DFT results

Calculations on Al$_2$MgBr$_8$ in #15 with r2SCAN+rVV10 yield an electron mass (at 12° from c) of 0.31 m_e, an electron mass (along b) of 0.39 m_e and an electron mass (at 12° from the normal to the bc plane) of 0.51 m_e.